Simulation summary

Formula	Space group	System	Functional	Remark	Result
ZnInGaO4	Cmcm	Zn 2p3/2 core level	HSE06	-	binding energy relative to the valence band maximum 1016.59 eV
NiTe$_2$(0001) grown on CdBr$_2$(0001) [4H polytype]	-	-	r2SCAN+rVV10	this method failed a lab check: work of separation	work per unit area to separate the interface into two free surfaces 0.259 J/m^2
P$_2$ScY$_2$Zr	Immm	ε$_{biax}$ = -0.8% in the (001) plane	r2SCAN	-	lowest Γ-point phonon frequency excluding acoustic modes (imaginary reported as negative) 125.6 cm-1
Ba$_3$Ga$_2$O$_6$	I4/mmm	in the unit cell of Sr$_3$Ga$_2$O$_6$	HSE06	-	lowest Γ-point phonon frequency excluding acoustic modes (imaginary reported as negative) 70.44 cm-1